Calculated properties

thallium scandium plutonium sulfide Tl<sub>4</sub>ScPu<sub>3</sub>S<sub>8</sub> [R-3m, no. 166]
functional: r2SCAN+rVV10
volume of the unit cell (hexagonal axes): 1242 Å³
number of atoms in the cell: 48

intermetallic Y<sub>4</sub>InCu<sub>3</sub> [Im-3m, no. 229]
functional: DFT-LDA
volume of the unit cell: 335.5 Å³
number of formula units Z: 2